Simulation summary

(131)-oriented orthorhombic LaNiAg surface in Cmcm, orthorhombic, non-spin-polarized by r2SCAN meta-GGA => work function 3.00 eV
(10-10)-oriented trigonal MgLaPd2Ge2 surface in P-3m1, trigonal, film 3.7 angstroms in thickness by PBEsol+DMFT => largest lasting moment of a d shell in the paramagnet 0.009 μB, largest instantaneous moment of a d shell 0.634 μB, mass enhancement of the quasiparticles 1.006
tetragonal CaPd2Al4 in P42/mnm, tetragonal by r2SCAN meta-GGA => formation energy -0.68 eV per atom
cubic Zr6SnPb in Pm-3, cubic by r2SCAN meta-GGA => density of states within about 0.2 eV of the Fermi level 1.350 states/eV per atom
Ca2ZnN2 in I4/mmm, at 300 K by r2SCAN meta-GGA => median free path (heat carriers) 29 nm, median speed (heat carriers) 3.3 km/s, median lifetime (heat carriers) 8.1 ps
(0001)-oriented trigonal KAu5Ga8 surface in P-3m1, trigonal by r2SCAN meta-GGA => work function 1.37 eV
SrAl2P2 in R-3m, on the lattice of SrIn2P2 by HSE06 hybrid DFT => lowest optical phonon at the zone centre (negative if imaginary) 96.81 cm⁻¹
La2Ir5Ge3 in Ibam by r2SCAN meta-GGA => permittivity at 633 nm (ε1) -1.2, permittivity at 633 nm (ε2) 20
orthorhombic MnFe3Co in Cmmm, orthorhombic by DFT (PBEsol) => lowest optical phonon at the zone centre (negative if imaginary) 89.68 cm⁻¹
Ca2PdZn3Ge4 in P-4m2 by r2SCAN meta-GGA => unscreened plasma energy of free electrons 4.79 eV, least unscreened plasma energy over polarisations 3.72 eV, lowest plasmon 14.10 eV, sunlight absorbed by an opaque piece 38 %, daylight through a 10 nm film 30 %, width of hyperbolic range 0.22 eV
rhombohedral V3ZrS8 in R-3m, rhombohedral by r2SCAN+D3(BJ) => density of states within about 0.4 eV of the Fermi level 0.440 states/eV per atom, spin polarisation near the Fermi level 84.82 %, largest spin moment on one atom 1.200 μB
(010)-oriented monoclinic BaPt2Sn2 surface in P21/m, monoclinic, terminated by BaPt2Sn2 over BaPt2Sn2 by r2SCAN meta-GGA => tensile surface stress averaged over directions 1.9 N/m